Simulation summary

At the DFT (PBEsol) level, Ag₂CuZr (I4/mmm, #139) shows a cell volume V (Z = 2) of 133.4 Å³ and a volume per atom of 16.68 Å³.

According to DFT (r2SCAN), AuKS₂ (Cmcm, #63) has a conventional cell volume (16 atoms) of 504.8 Å³ and a volume per atom of 31.55 Å³.

According to r²SCAN+rVV10, InPdBa (C2/m, #12) has a volume of the conventional unit cell (Z = 4) of 342.5 Å³.

According to DFT (PBEsol), calcium nickel nitride (P4₂/mmc, #131) has a cell volume V of 85.92 Å³ and a number of formula units Z of 2.